DFT results

| compound | space group | case | method | result | measured |
|---|---|---|---|---|---|
| ilmenite-type sodium manganese trichloride | - | (11-20) biaxial strain, ε = +3% | HSE06+BSE | lowest direct exciton binding energy 1.043 eV; BSE refractive index at 589 nm 1.741 | - |
| titania | Pmmn | - | HSE06+BSE | lowest direct exciton binding energy 0.578 eV; lowest bright exciton energy 4.118 eV; BSE refractive index at 589 nm 2.435 | TiO2 (phase not stated): refractive index = 2.555 (single crystal, at 690.7 nm, 298 K); TiO2 (rutile, P42/mnm): exciton binding energy = 0.006 eV |
| SbAlF6 | R-3 | - | G0W0+BSE | lowest direct exciton binding energy 1.242 eV; lowest bright exciton energy 6.819 eV; BSE refractive index at 589 nm 1.568 | - |
| BrCl₂Rb | R-3m | - | G0W0+BSE | lowest direct exciton binding energy 2.684 eV; lowest bright exciton energy 4.370 eV | - |